{"compound": "TaTcIrAl", "space_group": "F-43m, cubic", "method": "PBEsol+DMFT", "Sommerfeld coefficient [mJ/(mol K²)]": 0.412}
{"compound": "MoWTl2O8", "space_group": "Cmmm, orthorhombic", "method": "PBEsol+DMFT", "Sommerfeld coefficient [mJ/(mol K²)]": 23.17}
{"compound": "NaErCl4", "space_group": "P2/c, monoclinic", "method": "r2SCAN+rVV10", "vibrational contribution to the entropy at 50 K [J/(mol K)]": 35.4, "vibrational contribution to the entropy at 100 K [J/(mol K)]": 90.0, "vibrational contribution to the entropy at 200 K [J/(mol K)]": 172.2, "vibrational contribution to the entropy at 298 K [J/(mol K)]": 227.4, "vibrational contribution to the entropy at 600 K [J/(mol K)]": 328.8, "vibrational contribution to the entropy at 1000 K [J/(mol K)]": 405.0}
{"compound": "La2Sn2O7", "space_group": "Fd-3m", "method": "r2SCAN, harmonic", "ω_upper/ω_lower of the lowest phonon gap (r2SCAN, 1 if none)": 1.14, "zero-point energy E_ZP from r2SCAN phonons [meV per atom]": 60.2, "r²SCAN-calculated S_vib at 298 K [J/(mol K)]": 232}
{"compound": "Ta2MoMn", "space_group": "Pmma, orthorhombic", "method": "r2SCAN meta-GGA", "energy above hull (E_hull) [meV per atom]": 49, "cohesive energy [eV atom⁻¹]": 6.31, "DOS at the Fermi level [per eV per atom]": 0.62, "band value of the electronic specific heat coefficient [mJ/(mol K²)]": 5.84, "crystal density [g/cc]": 13.8, "formation energy with SOC [eV atom⁻¹]": -0.125}
{"compound": "Ba3Ga2Ge4O14", "space_group": "P321, trigonal", "method": "r2SCAN meta-GGA", "heat capacity at constant volume (50 K) [J/(mol K)]": 83, "heat capacity at constant volume (100 K) [J/(mol K)]": 200, "heat capacity at constant volume (200 K) [J/(mol K)]": 350, "heat capacity at constant volume (298 K) [J/(mol K)]": 435, "heat capacity at constant volume (600 K) [J/(mol K)]": 527, "heat capacity at constant volume (1000 K) [J/(mol K)]": 557}
{"compound": "AlB2-type CrB2", "method": "PBEsol+DMFT", "Sommerfeld coefficient [mJ/(mol K²)]": 17.916, "expt.": "Sommerfeld coefficient = 13.59 mJ/(mol K²)"}
{"compound": "La6Si2SbTe3", "space_group": "C2/m, monoclinic", "method": "r2SCAN+rVV10", "energy above hull (E_hull) [meV per atom]": 9, "cohesive energy [eV atom⁻¹]": 5.27, "DOS at the Fermi level [per eV per atom]": 0.24, "band value of the electronic specific heat coefficient [mJ/(mol K²)]": 6.7, "crystal density [g/cc]": 5.83, "formation energy with SOC [eV atom⁻¹]": -1.497}